{"compound": "silver aluminum sulfide", "space_group": "No. 156", "method": "r²SCAN", "conventional cell volume [Å³]": 73.32, "number of atoms in the cell": 4}
{"compound": "Cu3NbSeTe3", "space_group": "No. 160", "method": "MS2", "conventional cell volume (hexagonal axes, 24 atoms) [Å³]": 586.9}
{"compound": "potassium magnesium cadmium fluoride (K3MgCd2F9)", "space_group": "No. 164", "method": "GGA-PBEsol", "conventional cell volume [Å³]": 229.2, "number of atoms in the cell": 15}
{"compound": "ordered Zr0.5Ti0.5C", "space_group": "No. 10", "method": "GGA-PBEsol", "conventional cell volume [Å³]": 46.59, "number of atoms in the cell": 4, "volume per atom [Å³]": 11.65}
{"compound": "rhombohedral Al4C3", "space_group": "R-3m", "method": "PET-OMat-S+D3(BJ) (machine-learned potential)", "conventional cell volume (hexagonal axes) [Å³]": 238.7, "number of formula units Z": 3}
{"compound": "titanium tungsten rhenium silicide (Ti3W2ReSi12)", "space_group": "No. 21", "method": "r²SCAN", "conventional cell volume [Å³]": 484.9, "number of formula units Z": 2, "volume per atom [Å³]": 13.47}
{"compound": "La2NiSb", "space_group": "Pnma", "method": "r²SCAN", "conventional cell volume [Å³]": 449.0, "number of formula units Z": 4}
{"compound": "CaRuNiGa2", "space_group": "I-4m2", "method": "HSEsol", "conventional cell volume [Å³]": 171.3, "number of atoms in the cell": 10}
{"compound": "La-Sc compound La3Sc", "space_group": "No. 221", "method": "r2SCAN+rVV10", "conventional cell volume (Z = 1) [Å³]": 131.9, "volume per atom [Å³]": 32.98}
{"compound": "Nb-Mo compound NbMo3", "space_group": "No. 123", "method": "MACE-MPA-0 (machine-learned potential)", "conventional cell volume [Å³]": 65.24, "number of formula units Z": 1}
{"compound": "cadmium sulfide", "space_group": "No. 194", "method": "revPBE", "conventional cell volume [Å³]": 86.91, "number of formula units Z": 2}
{"compound": "MgYNO", "space_group": "No. 123", "method": "LAK", "conventional cell volume [Å³]": 51.72, "number of formula units Z": 1}
{"compound": "CuAgCdSnS2Se2", "space_group": "No. 1", "method": "AM05", "conventional cell volume [Å³]": 192.3, "number of formula units Z": 1}
{"compound": "hafnium zirconium selenide (HfZrSe4)", "space_group": "No. 166", "method": "GGA-PBEsol", "conventional cell volume (hexagonal axes) [Å³]": 379.0, "number of formula units Z": 3}
{"compound": "hcp erbium", "method": "r2SCAN+rVV10", "conventional cell volume (2 atoms) [Å³]": 61.02}
{"compound": "lanthanum nickel zinc silicide (La2NiZnSi2)", "space_group": "No. 25", "method": "r²SCAN", "conventional cell volume (Z = 1) [Å³]": 129.6}